First-principles data

With PET-OMAD-S (machine-learned potential), we obtain for tetragonal Al2NbRu3 (#123) a G_VRH of 115.1 GPa, a Young's modulus (Voigt–Reuss–Hill average) of 293.0 GPa, an elastic stiffness coefficient c11 of 376.7 GPa, an elastic stiffness coefficient c12 of 149.2 GPa, an elastic stiffness coefficient c13 of 123.1 GPa and an elastic stiffness coefficient c33 of 384.8 GPa.

With r2SCAN+U, we obtain for RbMgFeF6 (Ima2) a maximum atomic magnetic moment μ_max of 4.07 μB, a net magnetization of 0.00 T and an E(lowest non-FM order) − E(FM) of -32 meV per magnetic atom.

Experimentally, Pt (Fm-3m) has an electron–phonon coupling constant of 0.6 (empirical, from tunnelling, Tc and specific heat). Calculations on face-centered cubic Pt with PBEsol (remark: doubtful) yield a λep of 0.544.

Calculations on a sheet of trigonal TiS2 (#164) (thickness of 2 layers) with PBE+D3(BJ) yield a cleavage energy Ecl of 0.55 J m⁻².